DFT results

orthorhombic Zn4SeO3 (space group Amm2) | PBE | unit-cell volume (16 atoms) 246.4 Å³
cubic NiMnFe2 (space group Fm-3m) | SevenNet-l3i5 (machine-learned potential) | unit cell volume (Z = 4) 180.0 Å³
1T-TiSSe (space group P3m1) | rev-vdW-DF2 | cell volume 60.52 Å³ | number of atoms in the cell 3 | volume per atom 20.17 Å³
PtPdSi2 (space group Pmn21) | PBE | cell volume V 121.7 Å³ | number of formula units Z 2
rhombohedral Pb4SSe2Te (space group R3m) | GFN1-xTB (tight binding) | unit cell volume (hexagonal axes) 630.7 Å³ | number of formula units Z 3 | volume per atom 26.28 Å³
Cd3MnS4 (space group P-43m) | HSE06 | volume of the unit cell (Z = 1) 197.5 Å³
rhombohedral Ga4HgAs4Se (space group R3m) | PBEsol | volume of the conventional unit cell (hexagonal axes) 711.0 Å³ | number of formula units Z 3
YAlSe3 (space group R-3c) | PET-MAD-S 1.6 (machine-learned potential) | unit-cell volume (hexagonal axes, Z = 6) 686.5 Å³ | volume per atom 22.88 Å³
Pb4CdS3Se2 (space group I4/mmm) | r²SCAN | unit cell volume (20 atoms) 539.5 Å³
Sb3Ga4P6As (space group R3m) | MACE-MPA-0 (machine-learned potential) | unit cell volume (hexagonal axes, 42 atoms) 1100 Å³
TiMoCoAl (space group Pmmm) | PET-OMat-S (machine-learned potential) | conventional cell volume (4 atoms) 56.22 Å³
orthorhombic Au5Mn (space group Cmmm) | HSE06 | conventional cell volume (Z = 2) 208.6 Å³
rhombohedral PdBrF (space group R-3m) | r²SCAN+rVV10 | volume of the unit cell (hexagonal axes) 1149 Å³ | number of formula units Z 18 | volume per atom 21.28 Å³
Ca4Mg3 (space group P6/mmm) | r²SCAN | volume of the unit cell 235.1 Å³ | number of atoms in the cell 7
tetragonal Sn2CuBeAs4 (space group I-4) | r²SCAN | unit-cell volume (16 atoms) 368.2 Å³
rhombohedral ordered Si0.5Ge0.25Sn0.25 (space group R3m) | PBEsol | unit cell volume (hexagonal axes) 288.4 Å³ | number of atoms in the cell 12